{"formula": "Y6AsO12", "sg": "#148", "xc": "r²SCAN", "calculated Eg (insulating spin channel) [eV]": 4.39}
{"formula": "ordered KMgAs0.5P0.5", "sg": "#99", "case": "O_{As} center", "xc": "HSE", "(+1/0) CTL above the VBM [eV]": 1.74, "(+1/0) CTL below the CBM [eV]": 0.53}
{"formula": "Pu3MgK4O12", "sg": "#229", "xc": "r2SCAN+U", "⟨V_Bader⟩(K) [Å³]": 17.6, "⟨V_Bader⟩(Mg) [Å³]": 5.5, "⟨V_Bader⟩(Pu) [Å³]": 13.5, "⟨V_Bader⟩(O) [Å³]": 14.8}
{"formula": "ZrS2", "sg": "P63mc", "xc": "r2SCAN+rVV10", "elastic constant C11 [GPa]": 140, "elastic constant C12 [GPa]": 29.1, "elastic constant C13 [GPa]": 9.4, "elastic constant C33 [GPa]": 34.0, "elastic constant C44 [GPa]": 6.6}
{"formula": "NiPdCo4Fe6", "sg": "#99", "xc": "r²SCAN", "remark": "doubtful: it includes the strain energy of another functional's geometry", "formation energy per atom [eV/atom]": -0.13}
{"formula": "C8H4P2", "sg": "P21/c", "xc": "HSE06+BSE", "Eb (lowest direct exciton) [eV]": 0.807, "excitation energy of the lowest-lying bright excitonic state [eV]": 2.130}
{"formula": "C6H11NO2", "sg": "#2", "xc": "r2SCAN+rVV10", "average electron effective mass [m₀]": 2.80}
{"formula": "MnCo2SiO6", "sg": "#14", "xc": "r2SCAN+U", "formation energy per atom [eV/atom]": -1.99}
{"formula": "L12 SnPt3", "sg": "#221", "xc": "r²SCAN", "Vzz(Sn) [×10²¹ V/m²]": 0.00}
{"formula": "IrAgNiCo", "sg": "#25", "xc": "GGA-PBEsol", "lowest ω_opt(Γ) (< 0 if imaginary) [cm⁻¹]": 104.2}
{"formula": "Ta3La2O8S2", "sg": "#58", "xc": "r2SCAN shifted to the HSE06 gap", "long-wavelength index of refraction": 2.37, "electronic part of the relative permittivity (εel)": 5.61, "RI at 589 nm": 2.53, "birefringence Δn at long wavelengths": 0.253, "refractive-index anisotropy at 589 nm": 0.447, "direct-transition absorption onset at α = 1 × 10⁴ cm⁻¹ [eV]": 2.05}
{"formula": "Ta5Si3 on GaAs(001)", "xc": "r2SCAN with HSE06 band edges", "remark": "this method failed its lab check", "Ec − EF at the interface [eV]": 0.25, "EF − Ev at the interface [eV]": 0.98}
{"formula": "UGaNaO5", "sg": "#15", "xc": "HSE", "calculated min. direct gap [eV]": 3.87, "calculated Eg^SOC [eV]": 3.47, "calculated minimum vertical band gap in the presence of SOC [eV]": 3.47}
{"formula": "CoYbH4", "sg": "#63", "xc": "HSE", "calculated bandgap energy [eV]": 0.00}
{"formula": "Au2ZrSr", "sg": "#123", "case": "at the lattice parameters of SrZrPt2", "xc": "GGA-PBEsol", "N(E) within ~0.2 eV of EF [states/eV per atom]": 0.898, "mean carrier speed at the Fermi energy [10⁵ m/s]": 3.605, "isotropically averaged Drude plasma energy [eV]": 4.535, "in-plane Drude plasma frequency [eV]": 5.232, "unscreened plasma frequency along c [eV]": 2.635, "product of resistivity and electron mean free path, averaged over directions [10⁻¹⁶ Ω m²]": 11.14}
{"formula": "HgBeTe2", "sg": "I-42d", "xc": "first-order quasi-harmonic phonons in HSE06 (with r2SCAN's k-mesh correction)", "HSE06 volume at room temperature including vibrational effects [Å^3/atom]": 28.23, "fraction of the positive contribution to thermal expansion canceled by modes with negative Grüneisen parameters at room temperature (HSE06) [%]": 3}
{"formula": "AgCd2AlS4", "sg": "I-42m", "xc": "HSE", "volume per atom [Å^3/atom]": 23.4}
{"formula": "C17H14Cu2I2NP", "sg": "#2", "xc": "r2SCAN+rVV10", "formation energy per atom [eV/atom]": -0.01}
{"formula": "AgSr2Si", "sg": "#11", "xc": "r²SCAN", "abs. cross section per particle volume (small sphere in water, 400–700 nm) [μm²/μm³]": 24, "abs. cross section per particle volume (small sphere in water, 700–1350 nm) [μm²/μm³]": 5.3}
{"formula": "BiLi2Rb4Sb", "sg": "#38", "xc": "GGA-PBEsol", "lowest ω_opt(Γ) (< 0 if imaginary) [cm⁻¹]": 42.63}
{"formula": "α-silver gallate", "sg": "#166", "case": "C_{O} center, in equilibrium with the competing phases the host would decompose into", "xc": "r2SCAN with HSE06 band edges", "remark": "further charges may be stable", "energy of formation for net charge -2 with the electron chemical potential at the VBM [eV]": 12.45}
{"formula": "CuCo4Zr", "sg": "#216", "xc": "r²SCAN", "formation energy per atom [eV/atom]": -0.10}
{"formula": "strontium iron molybdenum oxide (Sr2FeMoO6)", "sg": "#14", "xc": "r2SCAN+U", "convex hull distance ΔE_hull [meV/atom]": 0.0, "mass density [g/cm3]": 5.69, "measured": "Sr2FeMoO6 (double perovskite, P4/mmm): density 5714 kg/m³"}
{"formula": "GaAgMg2Te4", "sg": "#121", "case": "uniaxial ε_[001] = +4.5%, ε⊥ = 0", "xc": "r²SCAN", "remark": "without LO-TO splitting", "maximum zone-center phonon frequency (no LO-TO splitting) [cm⁻¹]": 248}
{"formula": "La3Co3Al", "sg": "Cmcm", "xc": "r²SCAN", "electronic density of states at the Fermi level N(EF) [per eV per atom]": 0.64}
{"formula": "corundum-type diindium trisulfide", "case": "300 K", "xc": "r²SCAN", "50% thermal conductivity accumulation frequency [cm⁻¹]": 39, "90% thermal conductivity accumulation frequency [cm⁻¹]": 121}
{"formula": "Bi2Pd3Ba", "sg": "#12", "xc": "r²SCAN", "occupation n_5p per Ba atom": 6.0, "Ba 5p-band center vs. EF (occupied states) [eV]": -13.62, "occupation n_4d per Pd atom": 9.4, "Pd 4d-band center vs. EF (occupied states) [eV]": -2.63, "occupation n_6s per Bi atom": 1.8, "Bi 6s-band center vs. EF (occupied states) [eV]": -11.13}
{"formula": "PtY4AsS2", "sg": "#10", "xc": "r²SCAN", "density of states at the Fermi level with spin-orbit coupling [per eV per atom]": 0.50}
{"formula": "Cu2Al2SeSTe2", "sg": "C2", "xc": "GGA-PBEsol", "average electron effective mass [m₀]": 0.15}
{"formula": "Gd3La5O12", "sg": "#1", "xc": "r2SCAN and HSE06", "remark": "signs depend on the cell's orientation", "piezoelectric coefficient d21 [pC/N]": 0.0, "piezoelectric coefficient d22 [pC/N]": -0.2, "piezoelectric coefficient d23 [pC/N]": -0.1, "piezoelectric coefficient d24 [pC/N]": -0.3, "piezoelectric coefficient d25 [pC/N]": -0.3, "piezoelectric coefficient d26 [pC/N]": -0.4}
{"formula": "VAl5", "sg": "P6322", "case": "(10-10) surface, 4.2 Å film", "xc": "r²SCAN", "N(E) within ~0.2 eV of EF [states/eV per atom]": 0.491, "largest on-site spin moment [μ_B]": 2.449}
{"formula": "YSr2Te3", "sg": "#12", "xc": "HSE", "calculated Eg^SOC [eV]": 0.00}